First-principles data

- Cu₂PbO₂ in C2/c: r2SCAN0 unit cell volume 301.8 Å³, number of atoms in the cell 20
- MnCrPSb in P3m1: PET-OMat-S (machine-learned potential) unit-cell volume (4 atoms) 65.76 Å³, volume per atom 16.44 Å³
- Ni₄Mg₃O₈ in R3̄m: r2SCAN+U unit cell volume (hexagonal axes, 45 atoms) 431.6 Å³, volume per atom 9.590 Å³
- K2BeO2 in P21/c: r2SCAN+rVV10 unit cell volume 311.0 Å³, number of formula units Z 4
- TeMo₃O₁₂ in Pm: rev-vdW-DF2 cell volume (Z = 1) 200.6 Å³
- BaAlGe in I41md: r2SCAN volume of the unit cell (Z = 4) 338.4 Å³
- Cu₂BaSe₂ in Pnma: PBEsol volume of the unit cell 415.5 Å³, number of atoms in the cell 20
- BiSbSe₃ in R3m: PBE+D3(BJ) unit cell volume (hexagonal axes) 406.9 Å³, number of atoms in the cell 15
- ReCaBa₂S₆ in I4/m: PET-OMAD-S (machine-learned potential) conventional cell volume 477.8 Å³, number of formula units Z 2
- Ru₂Mo in P6₃/mmc: rMS-RPBEl volume of the conventional unit cell 85.01 Å³, number of atoms in the cell 6
- hcp nickel in P6₃/mmc: PBEsol unit cell volume 20.81 Å³, number of atoms in the cell 2
- SnCo₄U in F4̄3m: r2SCAN volume of the conventional unit cell 350.6 Å³, number of atoms in the cell 24, volume per atom 14.61 Å³